First-principles data

formula  symmetry  functional  result
rhombohedral Ba₇FeB₆O₁₈  No. 148  r2SCAN+U  energy above hull 5 meV/atom; states at Fermi level 0.38 per eV per atom; unenhanced Sommerfeld coefficient 28.5 mJ/(mol K²); density 4.81 g/cm³
CrMnB  Fddd  r2SCAN  energy above hull 59 meV/atom; cohesive energy 4.56 eV/atom; states at Fermi level 0.77 per eV per atom; unenhanced Sommerfeld coefficient 5.40 mJ/(mol K²); density 6.98 g/cm³
Sr2BiSnS5  Cmc21  r2SCAN+rVV10  energy above hull 75 meV/atom; cohesive energy 4.13 eV/atom; states at Fermi level 0.16 per eV per atom; unenhanced Sommerfeld coefficient 3.33 mJ/(mol K²); density 4.80 g/cm³; formation energy with spin-orbit coupling -1.288 eV/atom
tetragonal Lu₄SiSe₃  No. 139  r2SCAN  energy above hull 0.0 meV/atom; cohesive energy 5.35 eV/atom; states at Fermi level 0.30 per eV per atom; unenhanced Sommerfeld coefficient 5.60 mJ/(mol K²); density 8.93 g/cm³
trigonal ordered Sc₄.₅Al₁.₅N  No. 164  r2SCAN  energy above hull 35 meV/atom; cohesive energy 4.95 eV/atom; states at Fermi level 0.76 per eV per atom; unenhanced Sommerfeld coefficient 12.46 mJ/(mol K²); density 3.29 g/cm³
BaLa7Mn8O24  Pm-3m  r2SCAN+U  energy above hull 21 meV/atom; states at Fermi level 0.07 per eV per atom; unenhanced Sommerfeld coefficient 7.2 mJ/(mol K²); density 6.73 g/cm³
tetragonal RhSmSi₃  No. 107  r2SCAN  energy above hull 0.0 meV/atom; states at Fermi level 0.31 per eV per atom; unenhanced Sommerfeld coefficient 3.65 mJ/(mol K²); density 6.51 g/cm³
orthorhombic MnCe₂N₃  No. 71  r2SCAN  energy above hull 0.0 meV/atom; cohesive energy 5.74 eV/atom; states at Fermi level 0.70 per eV per atom; unenhanced Sommerfeld coefficient 9.84 mJ/(mol K²); density 7.60 g/cm³
trigonal Np₂AsH₂S  No. 164  r2SCAN  energy above hull 11 meV/atom; cohesive energy 4.45 eV/atom; states at Fermi level 0.88 per eV per atom; unenhanced Sommerfeld coefficient 12.42 mJ/(mol K²); density 9.74 g/cm³; formation energy with spin-orbit coupling -1.224 eV/atom
TaNi2Ru  I4/mmm  r2SCAN  energy above hull 50 meV/atom; cohesive energy 6.16 eV/atom; states at Fermi level 0.41 per eV per atom; unenhanced Sommerfeld coefficient 3.92 mJ/(mol K²); density 12.8 g/cm³; formation energy with spin-orbit coupling -0.275 eV/atom
Sc3NiRu2  P4/mmm  r2SCAN  energy above hull 0.0 meV/atom; cohesive energy 5.48 eV/atom; states at Fermi level 0.36 per eV per atom; unenhanced Sommerfeld coefficient 5.10 mJ/(mol K²); density 6.82 g/cm³
hexagonal FeNb₆P₂  No. 189  r2SCAN  energy above hull 110 meV/atom; cohesive energy 6.10 eV/atom; states at Fermi level 0.66 per eV per atom; unenhanced Sommerfeld coefficient 14.04 mJ/(mol K²); density 7.87 g/cm³